Computed values

1. Lu₂Pt₃Sn₃ (space group P6₃/mcm, hexagonal): r2SCAN meta-GGA conventional cell volume 348.2 Å³, number of formula units Z 2
2. Mg₈InTe₆Se₃ (space group P1, triclinic): HSEsol conventional cell volume 1108 Å³, number of atoms in the cell 36
3. Mg₂CuZnO₄ (space group P4mm, tetragonal): MACE-MPA-0 (machine-learned potential) conventional cell volume 78.60 Å³, number of atoms in the cell 8
4. Na2LiBr3 (space group Cmc21): DFT (PBE) conventional cell volume (24 atoms) 651.4 Å³